Computed values

- Ba$_3$InO (No. 221): HSE06 DOS within ~0.2 eV of E$_F$ 0.897 states/eV per atom, polycrystalline shear modulus in the Voigt-Reuss-Hill approximation 13.51 GPa, E$_{VRH}$ 35.67 GPa, elastic stiffness c11 44.78 GPa, elastic stiffness c12 27.20 GPa, elastic stiffness c44 18.02 GPa
- amorphous O$_{66.67}$Ti$_{33.33}$, interstitial carbon, averaged over sites: HSE06 (remark: this method missed its lab check; a learned potential made the glass; only 2 of 6 sites gave a value) vertical charge transition level above the VBM, charge -1 to 0 2.41 eV, vertical defect level below E$_c$, charge state -1 to 0 1.83 eV
- SrGe3 (I4/mmm): r2SCAN minimum Ge–Ge interatomic distance 2.51 angstrom, nearest-neighbour bond length d(Sr–Ge) 3.28 angstrom
- ScRh$_3$Ga$_2$(131) slab (No. 65): r2SCAN workfunction 4.52 eV
- Ba2SrHf2O7 (I4/mmm), La substituting for Ba, 1 in 4: DD-r2SCANH theoretical occupied-unoccupied gap 0.000 eV
- Sc$_3$ZrPt$_2$ (No. 26): r2SCAN K$_0$ 106 GPa
- CoCr$_2$TiO$_6$ (No. 146): r2SCAN θ$_{CW}$ -147 K
- InAgGeS4 (I-4, tetragonal): r2SCAN and r2SCAN+rVV10 optical permittivity ε$_{opt}$ 5.75, ionic part of the relative permittivity 3.11, refractive index 2.40, optical birefringence 0.001, optical reflectivity at photon energies below E$_g$ 0.169, electronic contribution to the polarizability 24.8 Å³ per formula unit